{"compound": "zinc germanium indium oxide glass (Zn0.56Ge0.24In0.2O1.34)", "method": "r²SCAN+rVV10", "remark": "a learned potential made the glass", "average Born dynamical charge of germanium [e]": 3.37, "average Born dynamical charge of indium [e]": 3.20, "average Born dynamical charge of oxygen [e]": -1.97, "average Born dynamical charge of zinc [e]": 2.13}
{"compound": "amorphous Hf53Al34Sr13 oxynitride with 46% N", "method": "r²SCAN+rVV10", "remark": "a learned potential made the glass", "average Born dynamical charge of aluminum [e]": 2.76, "average Born dynamical charge of hafnium [e]": 4.48, "average Born dynamical charge of nitrogen [e]": -2.90, "average Born dynamical charge of oxygen [e]": -2.39, "average Born dynamical charge of strontium [e]": 2.60}
{"compound": "amorphous Si56Al22B22 oxynitride with 22% N", "method": "r²SCAN+rVV10", "remark": "a learned potential made the glass", "average Born dynamical charge of aluminum [e]": 2.69, "average Born dynamical charge of boron [e]": 2.10, "average Born dynamical charge of nitrogen [e]": -1.99, "average Born dynamical charge of oxygen [e]": -1.72, "average Born dynamical charge of silicon [e]": 3.21}
{"compound": "SiBON glass (20.4 at.% Si, 16.7 at.% B, 56.5 at.% O and 6.3 at.% N)", "method": "r²SCAN+rVV10", "remark": "a learned potential made the glass", "average Born dynamical charge of boron [e]": 2.16, "average Born dynamical charge of nitrogen [e]": -1.85, "average Born dynamical charge of oxygen [e]": -1.61, "average Born dynamical charge of silicon [e]": 3.25}
{"compound": "Te-Si-As glass (33 at.% Si and 9 at.% As, balance Te)", "method": "r²SCAN+rVV10", "remark": "a learned potential made the glass", "average Born dynamical charge of arsenic [e]": -0.06, "average Born dynamical charge of silicon [e]": 1.59, "average Born dynamical charge of tellurium [e]": -0.87}
{"compound": "zirconium scandium oxide glass (Zr0.82Sc0.18O1.91)", "method": "r²SCAN+rVV10", "remark": "a learned potential made the glass", "average Born dynamical charge of oxygen [e]": -2.59, "average Born dynamical charge of scandium [e]": 3.90, "average Born dynamical charge of zirconium [e]": 5.16}
{"compound": "amorphous Al75Te25 oxide", "method": "r²SCAN+rVV10", "remark": "a learned potential made the glass", "average Born dynamical charge of aluminum [e]": 2.88, "average Born dynamical charge of oxygen [e]": -1.92, "average Born dynamical charge of tellurium [e]": 3.84}
{"compound": "S-Ga-Ge-Se glass (20 at.% Ga, 18 at.% Ge and 12 at.% Se, balance S)", "method": "r²SCAN+rVV10", "remark": "a learned potential made the glass", "average Born dynamical charge of gallium [e]": 2.46, "average Born dynamical charge of germanium [e]": 2.55, "average Born dynamical charge of sulfur [e]": -1.58, "average Born dynamical charge of selenium [e]": -1.35}